[HSE06] TlCs5F6 in C2/m: theoretical bandgap = 6.23 eV
[r2SCAN+rVV10] BPTeSe3 in P1: density = 4.70 g/cm^3, E_compound − E_competing phases = 44 meV per atom, cohesion energy = 3.54 eV/atom
[r²SCAN] ZnCuRhNi in F-43m: Ni magnetic moment = 0.47 Bohr magnetons, Rh magnetic moment = 0.22 Bohr magnetons
[r2SCAN+U] Fe2LaBa3O9 in P-3m1: ρλ along the worst axis = 43.1 ×10⁻¹⁶ Ω m², transport spin polarization P_t = 100 %
[HSE06] InAuP2 in C2/m: theoretical bandgap = 0.00 eV
[r²SCAN] CaSiTeO6 in P312, at 600 K: frequency at 50% cumulative lattice thermal conductivity for 100 nm grains = 110 cm^-1, frequency at 90% cumulative lattice thermal conductivity for 100 nm grains = 270 cm^-1
[r²SCAN] WO3 in Pm-3m, (100) surface plane, a half layer of O termination above WO2: surface energy γ = 0.48 J m-2
[r2SCAN+U] K2Np3O8(TeO3)2 in P-1: average volume per atom = 16.9 Å³ per atom